Simulation summary

Crystal  Symmetry  Method  Theoretical least direct gap by G0W0 with spin-orbit coupling [eV]  Theoretical excess of the least direct gap over the band gap by G0W0 with spin-orbit coupling [eV]
CdSeS  P2$_1$3  G₀W₀@r2SCAN (with r2SCAN's spin-orbit coupling added)  2.22  0.25